Simulation summary

When CN₅Nb₅Ti (P3m1, no. 156) is calculated with r2SCAN-L, the density of states within about 0.4 eV of the Fermi level is 0.434 states/eV per atom.

We ran DFT-HSE06 on HfN₂V (P4/mmm, no. 123) and found that its density of states within about 0.4 eV of the Fermi level is 0.570 states/eV per atom.

When Ba3Sr3Pb2SbGe3 (C2) is calculated with HSE12s, the density of states within about 0.4 eV of the Fermi level is 0.450 states/eV per atom.

When CuMnSi₄V₁₀ (I-42m, no. 121) (at a pressure of 20 GPa) is calculated with BEEF-vdW, the density of states within about 0.4 eV of the Fermi level is 0.722 states/eV per atom.

When K2MgCoH6 (P-3) is calculated with HSEsol, the density of states within about 0.4 eV of the Fermi level is 0.238 states/eV per atom.

When ZrPdNiSn (F-43m) is calculated with DFT-r2SCAN, the density of states within about 0.4 eV of the Fermi level is 0.475 states/eV per atom.

We ran MS-B86bl on NbTi (P-6m2, no. 187) (1/1 SL) and found that its density of states within about 0.4 eV of the Fermi level is 1.335 states/eV per atom.

When a neutral Cr vacancy defect in Al₆CrTi (P4/mmm, no. 123) (supercell of 32 atoms) is calculated with vdW-DF, the density of states within about 0.4 eV of the Fermi level is 0.409 states/eV per atom, the spin polarisation near the Fermi level is -5.25 %, the net spin moment of the cell is 4.079 μB and the largest spin moment on one atom is 2.227 μB.

We ran HSE06+D3(BJ) on N₄S₃Sb₂Se (Cm, no. 8) and found that its density of states within about 0.4 eV of the Fermi level is 0.281 states/eV per atom and its energy of mixing from SbN2Se2 and SbN2S2 in the C2/m structure is 1.509 meV/atom.

When Sc replacing Ti in L12 Co₃Ti (Pm-3m, no. 221) (1 of 8 replaced) is calculated with DFT-PBEsol, the density of states within about 0.4 eV of the Fermi level is 1.252 states/eV per atom.

When AlIn₃NPSb₂ (Pm, no. 6) is calculated with DFT-PBEsol, the density of states within about 0.4 eV of the Fermi level is 0.150 states/eV per atom, the shear modulus (Hill average) is 25.56 GPa, the Young's modulus (Hill average) is 67.33 GPa, the highest zone-centre vibration of the computed cell is 638.2 cm⁻¹, the Poisson's ratio (Hill average) is 0.317 and the longitudinal speed of sound in a polycrystal is 4.136 km/s.

When Zr8CuNiGa2 (P422) is calculated with DFT-HSE06, the density of states within about 0.4 eV of the Fermi level is 0.924 states/eV per atom.

When Cr substituting for Mn in BaMnNiP2 (I-4m2) (1 in 5) is calculated with DFT-PBEsol, the density of states within about 0.4 eV of the Fermi level is 0.579 states/eV per atom.

When Nb substituting for Ta in TaCoNiAl (F-43m) (1 in 8) is calculated with DFT-HSE06, the density of states within about 0.4 eV of the Fermi level is 0.390 states/eV per atom, the spin polarisation near the Fermi level is -21.86 %, the net spin moment of the cell is 17.36 μB and the largest spin moment on one atom is 1.750 μB.

When C₆LaRh₃Y₂ (C2, no. 5) is calculated with rev-vdW-DF2, the density of states within about 0.4 eV of the Fermi level is 0.212 states/eV per atom.

We ran DFT-r2SCAN on a neutral Pt vacancy defect (site 1 of 4) in Pt₉V₂Zn (P4/mmm, no. 123) (supercell of 48 atoms) and found that its density of states within about 0.4 eV of the Fermi level is 0.772 states/eV per atom, its spin polarisation near the Fermi level is 37.69 %, its net spin moment of the cell is 7.173 μB and its largest spin moment on one atom is 1.342 μB.